InTaF3 in P1 by r2SCAN → formation energy from the elements -2.47 eV atom⁻¹
TiN(001) coating on rutile-structured TiO2(101) by r2SCAN+rVV10 (remark: this method failed a lab check: a work of adhesion's change between two substrates) → reversible work per unit area to separate the interface into two free surfaces 1.14 J/m², adhesion energy W_ad (capped at twice the metal's surface energy) 1.14 J/m², wetting angle θ 111 deg
27R-SiC, vacancy on the silicon sublattice (V(Si)), at (0, 0, 0.44) on Wyckoff site 3a, growth optimized to form this defect by r2SCAN with HSE06 band edges → energy of formation for net charge +2 with the electron chemical potential at the VBM 3.05 eV, energy of formation for net charge +1 with the electron chemical potential at the VBM 4.38 eV, energy of formation for net charge -1 with the electron chemical potential at the VBM 8.18 eV, energy of formation for net charge -2 with the electron chemical potential at the VBM 10.66 eV, energy of formation for net charge -3 with the electron chemical potential at the VBM 13.72 eV, energy of formation for net charge -4 with the electron chemical potential at the VBM 17.27 eV
Mn4C in Pm-3m by PBEsol+DMFT → largest persistent d-electron local moment in the paramagnet 3.799 μ_B, maximum equal-time d-shell moment 3.919 μ_B
CrMnFe2 in Immm by r2SCAN → reflection dip wavelength λ_dip 430 nm, reflectivity at the dip 51 %
SbAsO3 in P2_1/c, two-dimensional (2D) nanosheet, 2-layer-thick film by MACE-MPA-0+D3(BJ) (machine-learned potential) → energy of cleavage 0.53 J/m²
Ba2ZrTaS6 in P2_1/c by HSE06 + SOC → intrinsic S(300 K) along the σ_max axis -9 μV K⁻¹, intrinsic S(600 K) along the σ_max axis -17 μV K⁻¹, intrinsic S(900 K) along the σ_max axis -25 μV K⁻¹, S (undoped, second-best conducting axis, 300 K) -10 μV K⁻¹, S (undoped, second-best conducting axis, 600 K) -19 μV K⁻¹, S (undoped, second-best conducting axis, 900 K) -28 μV K⁻¹
AgAlS2 in R-3m, -1.2% [1-100] uniaxial strain by r2SCAN (remark: without LO-TO splitting) → maximum zone-center phonon frequency (no LO-TO splitting) 468 cm-1